Computed values

Crystal	expt.	Theory	Remark	Result
R-3m NaYS2(10-14) on F-43m ZnTe(110)	-	r2SCAN+rVV10 with HSE06 band edges	-	valence offset (film less substrate) -1.10 eV; conduction offset (film less substrate) 0.0450 eV
I-42m Cu2CdGeSe4(001) on P-4m2 AlInP2(001) [zincblende (100)]	-	r2SCAN+rVV10 with HSE06 band edges	-	valence offset (film less substrate) -0.46 eV; conduction offset (film less substrate) -1.82 eV
triclinic Fe3Al2Si3(001)/rhombohedral InSe(0001) heterostructure	-	r2SCAN+rVV10 with HSE06 band edges	-	valence offset (film less substrate) 0.81 eV; conduction offset (film less substrate) 0.69 eV
trigonal SiO2(01-11)/tetragonal InGaAs2(100) [zincblende (110)] heterostructure	-	r2SCAN+rVV10 with HSE06 band edges	-	valence offset (film less substrate) -3.77 eV; conduction offset (film less substrate) 3.54 eV
Fd-3m Si(110) on I41/amd ScVO4(101)	-	r2SCAN+rVV10 with HSE06 band edges	-	valence offset (film less substrate) 3.23 eV; conduction offset (film less substrate) 0.202 eV
P-3m1 ZrS2(0001) on I4/mmm Ca4Bi2O(001)	-	r2SCAN+rVV10 with HSE06 band edges	-	valence offset (film less substrate) -2.27 eV; conduction offset (film less substrate) -1.53 eV
cubic TiPtGe(100)/hexagonal YCuO2(11-22) heterostructure	-	r2SCAN+rVV10 with HSE06 band edges	-	valence offset (film less substrate) 2.02 eV; conduction offset (film less substrate) -0.40 eV
cubic GaSb(110)/tetragonal InGaSb2(100) [zincblende (110)] heterostructure, coincidence cell 3	-	r2SCAN+rVV10	this method missed its lab check	valence offset (film less substrate) -0.05 eV; conduction offset (film less substrate) 0.39 eV
cubic GaAs(110)/cubic Si(110) heterostructure, coincidence cell 3	the interface of Si with GaAs: valence band offset = 0.05 eV (in size, (110) face, amorphous Si on GaAs(110), photoemission), conduction band offset = 0.19 eV (in size, (110) face, amorphous Si on GaAs(110), photoemission)	r2SCAN+rVV10 with dielectric-dependent hybrid r2SCAN band edges	this method missed its lab check	valence offset (film less substrate) -0.04 eV; conduction offset (film less substrate) 0.20 eV
orthorhombic LaLuO3(001)/cubic CdSe(110) heterostructure	-	r2SCAN+rVV10 with HSE06 band edges	-	valence offset (film less substrate) -0.97 eV; conduction offset (film less substrate) 4.19 eV
hexagonal SrTa4O11(11-20)/rhombohedral KPrO2(0001) heterostructure	-	r2SCAN+rVV10 with HSE06 band edges	4f levels left out	valence offset (film less substrate) -1.23 eV; conduction offset (film less substrate) -1.34 eV
orthorhombic PdSe2(001)/cubic Ag3PO4(100) heterostructure	-	r2SCAN+rVV10 with HSE06 band edges	-	valence offset (film less substrate) 0.92 eV
I-42d CuAlS2(101) on I-42d CuGaS2(101), fit 3	-	r2SCAN+rVV10 with HSE06 band edges	this method missed its lab check	valence offset (film less substrate) -0.32 eV; conduction offset (film less substrate) 0.64 eV
I4/mmm Ba4Sb2O(001) on P-4m2 AlInP2(100) [zincblende (110)]	-	r2SCAN+rVV10 with HSE06 band edges	-	valence offset (film less substrate) 0.87 eV; conduction offset (film less substrate) -0.36 eV
cubic AlAs(110)/orthorhombic AlGaN2(100) [wurtzite (11-20)] heterostructure	-	r2SCAN+rVV10 with HSE06 band edges	-	valence offset (film less substrate) 1.54 eV; conduction offset (film less substrate) -0.87 eV
cubic CdSe(110)/tetragonal AgGaTe2(110) heterostructure	-	r2SCAN+rVV10 with HSE06 band edges	not checked against measurements	valence offset (film less substrate) -0.89 eV; conduction offset (film less substrate) -0.55 eV
cubic Lu2O3(100)/tetragonal Ca4P2O(001) heterostructure	-	r2SCAN+rVV10 with HSE06 band edges	-	valence offset (film less substrate) -3.70 eV; conduction offset (film less substrate) -0.02 eV
tetragonal HfSiO4(100)/cubic AlSb(110) heterostructure	-	r2SCAN+rVV10 with HSE06 band edges	-	valence offset (film less substrate) -4.77 eV; conduction offset (film less substrate) 0.962 eV
hexagonal BeO(11-20)/cubic InAs(110) heterostructure	-	r2SCAN+rVV10 with HSE06 band edges	-	valence offset (film less substrate) -3.34 eV; conduction offset (film less substrate) 5.97 eV
F-43m AgI(110) on I-42d CuInTe2(110)	-	r2SCAN+rVV10	not checked against measurements	valence offset (film less substrate) -0.81 eV; conduction offset (film less substrate) 0.46 eV
cubic AlSb(100)/tetragonal AlInAs2(100) [zincblende (110)] heterostructure	-	r2SCAN+rVV10 with HSE06 band edges	-	valence offset (film less substrate) 0.598 eV; conduction offset (film less substrate) 0.754 eV
I41/amd ZrSiO4(110) on P4/nmm LaOBr(001)	-	r2SCAN+rVV10 with HSE06 band edges	-	valence offset (film less substrate) -1.65 eV; conduction offset (film less substrate) -0.183 eV
cubic Si(110)/cubic SiGe(110) heterostructure, coincidence cell 2	the interface of Si with Si0.5Ge0.5: valence band offset = 240 meV (Si0.5Ge0.5's edge is the higher, film, strained, on Si0.75Ge0.25 buffer, error 60 meV, in situ x-ray photoemission), conduction band offset = 30 meV (Si0.5Ge0.5's edge is the higher, film, strained, on unstrained Si (y = 0), error 60 meV, in situ x-ray photoemission)	r2SCAN+rVV10	this method missed its lab check	valence offset (film less substrate) -0.38 eV; conduction offset (film less substrate) -0.32 eV
rhombohedral Ba2PCl(0001)/hexagonal BaNiO3(10-10) heterostructure	-	r2SCAN+rVV10 with HSE06 band edges	-	valence offset (film less substrate) 2.30 eV; conduction offset (film less substrate) 0.915 eV